Calculated properties

Crystal	Space group	Functional	Remark	Result
Ni9O13	#12	r2SCAN+U	-	total spin moment 0.00 μB per formula unit
OsS2I12	#12	HISS	another spin order may be lower	total spin moment 2.00 μB/formula unit
CoCu5	#123	PBEsol+SOC	another spin order may be lower	magnetic moment 1.62 μB/formula unit
TaSeS	#156	vdW-DF-cx	-	net magnetic moment 0.00 μB/formula unit
LaPt3	Pm-3m	r²SCAN	-	total spin moment 0.00 μB per formula unit
RbBa2Nb3O10	#1	GGA-PBEsol	-	net moment per formula unit 0.00 μB
K8Ba8BiNb7S32	#6	HSEsol	-	total magnetic moment 0.00 μB/formula unit
KAg2SbS4	I222	r²SCAN	-	net moment 0.00 μB/formula unit
Nb3O7F	#35	r²SCAN	-	M_tot 0.00 μB per formula unit
Be4WO7	#216	r²SCAN	-	total magnetic moment per formula unit 0.00 μB
KMgP	P4/nmm	r2SCAN+rVV10	-	total magnetic moment per formula unit 0.00 μB
LuZr2TaPbC3	#166	r²SCAN	-	magnetic moment 0.00 μB per formula unit
Mg3H4O	#156	r2SCAN+rVV10	-	total magnetic moment 0.00 μB/formula unit
Ba2Ni3F10	#12	r2SCAN+U	-	magnetic moment 0.00 μB per formula unit
CoNi	#129	r²SCAN	-	total magnetic moment per formula unit 2.6 μB
MnGe	#198	GGA-PBEsol	other calculations of this phase find no net moment	total spin moment 1.82 μB per formula unit
Li3NbO4	C2/m	r²SCAN	-	total magnetic moment per formula unit 0.00 μB
LiNpSiO5	Cc	r²SCAN	the magnetic order is undecided	total magnetic moment 2.0 μB per formula unit
SrBiO2Cl	#123	r2SCAN+rVV10	-	total magnetic moment per formula unit 0.00 μB
SrAl4O6	#163	r²SCAN	-	magnetic moment 0.00 μB/formula unit
rock salt YSe	#225	GGA-PBE	-	magnetic moment 0.00 μB per formula unit
CoRh3O8	#166	v2-sregTM	another spin order may be lower	magnetic moment per formula unit 1.71 μB
KTi12Ga3C6O6	#189	r²SCAN	-	total spin moment per formula unit 0.00 μB
BaCoSi	P4/nmm	r²SCAN	-	M_tot 0.29 μB per formula unit
Bi3GaTe6	#14	r²SCAN	-	total magnetic moment per formula unit 0.00 μB
HgBeO2	#4	r2SCAN+rVV10	-	magnetic moment 0.00 μB/formula unit
CoNiCu2	#160	GGA-PBEsol	-	total magnetic moment per formula unit 2.18 μB
NaNi2GeAs	#129	r2SCAN+rVV10	-	magnetic moment 0.00 μB/formula unit
BaFe2P2O8	#2	GGA-PBE	other calculations of this phase find no net moment	net magnetic moment 8.00 μB per formula unit
MnPSe3	#148	vdW-DF-cx	in its own antiferromagnetic order	magnetic moment 0.00 μB per formula unit
PbSnO3	#227	r²SCAN	-	net moment per formula unit 0.00 μB
Fe2Rh8PtAuGa4	#139	GGA-PBEsol	another spin order may be lower	net moment 7.91 μB/formula unit